DFT results

SrPt₂InGe [P4/nmm, #129]
functional: DFT (r2SCAN)
unit cell volume (Z = 2): 212.3 Å³
volume per atom: 21.23 Å³

Pd₅Au₂Zn₂ [C2/m, #12]
functional: DFT (r2SCAN)
unit cell volume (Z = 2): 272.5 Å³

In₅BN₆ [P31m, #157]
functional: PET-OMat-S (machine-learned potential)
unit cell volume (Z = 1): 166.2 Å³

CaZn(SeCN)₄ [I4̄, #82]
functional: DFT (r2SCAN)
unit cell volume (28 atoms): 635.6 Å³

Ba₃Au [Pnma, #62]
functional: DFT (r2SCAN)
unit cell volume (Z = 4): 775.5 Å³
volume per atom: 48.47 Å³

In₂AlAs₃ [I4̄m2, #119]
functional: r2SCAN+rVV10
unit cell volume: 314.0 Å³
number of formula units Z: 2
volume per atom: 26.17 Å³

Ti₄AlN₃ MAX phase
functional: DFT-PBEsol
unit cell volume: 177.1 Å³
number of atoms in the cell: 16

Fr2PI5 [I4mm]
functional: DFT (r2SCAN)
unit cell volume: 804.3 Å³
number of formula units Z: 2
volume per atom: 50.27 Å³

TaMnPtRh [I-4m2]
functional: DFT (r2SCAN)
unit cell volume: 120.7 Å³
number of formula units Z: 2

ZrVCrAl [F-43m]
functional: r2SCAN+rVV10
unit cell volume (16 atoms): 265.3 Å³

beta-CuCNS [R3m, #160]
functional: mBEEF
unit cell volume (hexagonal axes): 208.0 Å³
number of formula units Z: 3

HfTiW₆ [Cmmm, #65]
functional: SOGGA
unit cell volume: 255.4 Å³
number of formula units Z: 2

Ba₄Mg [I4/mmm, #139]
functional: DFT-PBEsol
unit cell volume: 510.0 Å³
number of formula units Z: 2

InAlN₂ [P3m1, #156]
functional: DFT (LDA)
unit cell volume: 50.19 Å³
number of atoms in the cell: 4

Ti2V3Fe [R-3m]
functional: hybrid DFT (HSE06)
unit cell volume (hexagonal axes, 18 atoms): 248.8 Å³

B₃AsPSb [Cm, #8]
functional: DFT (LDA)
unit cell volume: 169.1 Å³
number of formula units Z: 2

Sn₂Cu [I4/mmm, #139]
functional: PBE+D3(BJ)
unit cell volume (Z = 2): 129.3 Å³

TaSiAs [P4/nmm, #129]
functional: DFT (r2SCAN)
unit cell volume (Z = 2): 96.52 Å³

CrTaO₄ [P2/m, #10]
functional: r2SCAN+U
unit cell volume (Z = 4): 271.2 Å³

MgNi₂O₄ [Pnma, #62]
functional: r2SCAN+U
unit cell volume (28 atoms): 249.8 Å³
volume per atom: 8.920 Å³

CaLaZn [Cm, #8]
functional: DFT (r2SCAN)
unit cell volume (6 atoms): 183.9 Å³
volume per atom: 30.65 Å³

Th₂Se₅ [Pbcn, #60]
functional: HSE06+D3
unit cell volume (Z = 4): 653.0 Å³

TaWMo₂Se₈ [Pmm2, #25]
functional: PBE+D3(BJ)
unit cell volume (12 atoms): 241.0 Å³

Zr₁₄Nb₃C₁₆O₂ [P3̄m1, #164]
functional: DFT (r2SCAN)
unit cell volume (Z = 1): 441.3 Å³
volume per atom: 12.61 Å³